Q: What does G0W0@r2SCAN give for tetragonal Sr$_{2}$MgTeO$_{6}$ (gap: G0W0)?
A: The theoretical smallest direct gap from G₀W₀, neglecting the electron–hole interaction is 5.60 eV.